crystal; space group; functional; result
rhombohedral NiClI; R3m; PBE+D3(BJ); "volume of the unit cell (hexagonal axes) 214.4 Å³; number of formula units Z 3; volume per atom 23.82 Å³"
HfTaGe; P4/nmm; PBEsol; "volume of the unit cell (Z = 2) 107.3 Å³; volume per atom 17.88 Å³"
AgMnP2Se6; C2; r2SCAN+rVV10; volume of the unit cell (20 atoms) 470.6 Å³
cubic SrZn2In; F-43m; vdW-DF3-opt2; volume of the unit cell (Z = 4) 365.8 Å³
CaF2-type NiSi2; -; PBE; volume of the unit cell (12 atoms) 161.3 Å³
GeO2; Cmc21; LDA; "volume of the unit cell 125.6 Å³; number of atoms in the cell 12"
NbMnPb2Si2; C2/m; PBEsol; "volume of the unit cell 227.6 Å³; number of formula units Z 2; volume per atom 18.97 Å³"
orthorhombic MgBe2Cl6; Ccce; r2SCAN+rVV10; volume of the unit cell (36 atoms) 774.0 Å³